## ZnGa2GeN4 (Pmn21)
r2SCAN results
unit cell volume (16 atoms): 182.6 Å³